First-principles data

DFT-r2SCAN gives VCrPt14 (P4/mmm) a mean Bader basin volume (V) of 8.9 Å³, a mean Bader basin volume (Cr) of 9.2 Å³ and a mean Bader basin volume (Pt) of 15.9 Å³.
DFT-r2SCAN predicts that ThZnAsN (R-3m, rhombohedral) has a mean Bader basin volume (Th) of 20.3 Å³, a mean Bader basin volume (Zn) of 14.4 Å³, a mean Bader basin volume (As) of 26.5 Å³ and a mean Bader basin volume (N) of 15.5 Å³.